{"formula": "Co2GdKO6", "sg": "P4/mmm", "xc": "PBEsol", "remark": "another spin order may be lower", "magnetic moment per formula unit [μB]": 11.13}
{"formula": "Al31FeO48", "sg": "P1", "xc": "r2SCAN", "remark": "the magnetic order is undecided", "magnetic moment [μB per formula unit]": 5.00}
{"formula": "SnMgO", "sg": "Pmma", "xc": "r2SCAN+rVV10", "magnetic moment [μB/formula unit]": 0.00}
{"formula": "Hf3Si", "sg": "P4_2/n", "xc": "r2SCAN", "magnetic moment [μB per formula unit]": 0.00}
{"formula": "VRb2As2", "sg": "Ibam", "xc": "r2SCAN+rVV10", "total spin moment per formula unit [μB]": 0.00}
{"formula": "Ca8H", "sg": "Fm-3m", "xc": "r2SCAN", "total spin moment per formula unit [μB]": 0.00}
{"formula": "SnCo", "sg": "Pm-3m", "xc": "LDA", "net magnetic moment [μB per formula unit]": 0.44}
{"formula": "Sn2AgAuCo", "sg": "P3m1", "xc": "HSE03", "remark": "another spin order may be lower", "magnetic moment [μB per formula unit]": 1.13}
{"formula": "hexagonal TaSi2", "xc": "LAK", "magnetic moment [μB per formula unit]": 0.00}
{"formula": "UGeO4", "sg": "I4_1/amd", "xc": "EV93", "remark": "other calculations of this phase find no net moment", "magnetic moment per formula unit [μB]": 2.00}
{"formula": "Fe4ZrSi2", "sg": "Pnnm", "xc": "r2SCAN", "remark": "the magnetic order is undecided", "magnetic moment per formula unit [μB]": 9.29}
{"formula": "NaAlC2N4", "sg": "C2/m", "xc": "B3LYP", "net magnetic moment per formula unit [μB]": 0.00}